DFT results

Within r2SCAN, Ba3 O9 U1 Y2 (P-3m1) is found to have an energy above hull of 3 meV/atom, a cohesive energy of 6.51 eV/atom, a density of 6.46 g/cm³ and a formation energy with spin-orbit coupling of -3.501 eV/atom.
Ac2 Ba1 O5 Zn1 (I4/mcm) was studied in r2SCAN, where its energy above hull equals 0.0 meV/atom, its cohesive energy equals 5.76 eV/atom, its density equals 8.25 g/cm³ and its formation energy with spin-orbit coupling equals -3.007 eV/atom.
Cl8 Mn2 Sb1 Tl1 (C2/m) was studied in r2SCAN+U+rVV10, where its energy above hull equals 136 meV/atom, its density equals 3.55 g/cm³ and its formation energy with spin-orbit coupling equals -1.208 eV/atom.
Ag1 Cr1 I6 Tl2 (R3) was studied in r2SCAN+U+rVV10, where its energy above hull equals 57 meV/atom, its density equals 6.16 g/cm³ and its formation energy with spin-orbit coupling equals -0.482 eV/atom.
RbMgSbSe3 (P21/m) was studied in r2SCAN+rVV10, where its energy above hull equals 44 meV/atom, its cohesive energy equals 3.25 eV/atom, its density equals 4.09 g/cm³ and its formation energy with spin-orbit coupling equals -0.988 eV/atom.
Within r2SCAN+rVV10, In2 K2 Se3 (C2/m) is found to have an energy above hull of 0.0 meV/atom, a cohesive energy of 3.27 eV/atom and a density of 4.18 g/cm³.
Bi1 Li1 O7 P2 (P21) was studied in r2SCAN, where its energy above hull equals 24 meV/atom, its cohesive energy equals 5.01 eV/atom, its density equals 4.43 g/cm³ and its formation energy with spin-orbit coupling equals -2.183 eV/atom.
Within r2SCAN, Hf2 Pd1 Ru1 Sb2 (I-42d) is found to have an energy above hull of 0.0 meV/atom, a cohesive energy of 5.52 eV/atom, a density of 10.74 g/cm³ and a formation energy with spin-orbit coupling of -0.818 eV/atom.
Within r2SCAN, glauberite (sodium calcium sulfate) is found to have an energy above hull of 0.0 meV/atom, a cohesive energy of 4.69 eV/atom and a density of 2.82 g/cm³. Experimentally, it has a density of 2.8 g/cm³ (glauberite, specific gravity).
Within r2SCAN+U, Pb2CrUO6 (C2/m) is found to have an energy above hull of 32 meV/atom and a density of 9.65 g/cm³.
C20H14F2O3 (P-1) was studied in r2SCAN+rVV10, where its energy above hull equals 263 meV/atom, its cohesive energy equals 5.27 eV/atom and its density equals 1.51 g/cm³.
Cd2 Cl9 Mn1 Rb3 (P-3m1) was studied in r2SCAN+U+rVV10, where its energy above hull equals 16 meV/atom and its density equals 3.51 g/cm³.